DFT results

orthorhombic Ni<sub>2</sub>RhCu<sub>5</sub> [Pbam, no. 55] / r2SCAN meta-GGA / unit cell volume 184.0 Å³ / number of formula units Z 2
tetragonal Al<sub>4</sub>Si [I4/m, no. 87] / HISS / unit cell volume 155.2 Å³ / number of formula units Z 2
rhombohedral ordered In<sub>0.5</sub>Ga<sub>2.5</sub>BP<sub>4</sub> [R3m, no. 160] / GGA-PBEsol / volume of the unit cell (hexagonal axes) 887.8 Å³ / number of atoms in the cell 48
Y3Sc2AlN6 [Cm] / GGA-PBEsol / volume of the conventional unit cell (Z = 2) 297.9 Å³
monoclinic C<sub>3</sub>ClN [P2<sub>1</sub>/m, no. 11] / rVV10 / unit-cell volume (10 atoms) 171.1 Å³
Ir / PW91 / unit cell volume 57.99 Å³ / number of atoms in the cell 4 / volume per atom 14.50 Å³
orthorhombic In<sub>2</sub>Ga<sub>2</sub>PAs<sub>2</sub>Sb [Pmm2, no. 25] / PET-OMat-S (machine-learned potential) / cell volume 218.8 Å³ / number of formula units Z 1 / volume per atom 27.35 Å³
Zn2HfGeO6 [P42/mcm] / r2SCAN meta-GGA / volume of the unit cell 228.2 Å³ / number of atoms in the cell 20 / volume per atom 11.41 Å³
hexagonal Y<sub>3</sub>CBi [P6<sub>3</sub>/mmc, no. 194] / r2SCAN meta-GGA / unit-cell volume 244.9 Å³ / number of atoms in the cell 10
W / GGA-PBE / conventional cell volume 32.24 Å³ / number of atoms in the cell 2
orthorhombic HfSnSe<sub>4</sub> [Imma, no. 74] / MACE-MPA-0 (machine-learned potential) / unit cell volume (24 atoms) 668.9 Å³
tetragonal Hf<sub>2</sub>Ni<sub>2</sub>Ir [P4/mbm, no. 127] / r2SCAN meta-GGA / conventional cell volume 151.2 Å³ / number of atoms in the cell 10